| Crystal | Functional | MCA energy per magnetic atom calculated self-consistently with r²SCAN [meV] |
|---|---|---|
| barringerite (Fe2P) | r2SCAN with spin-orbit coupling, self-consistent | 0.160 |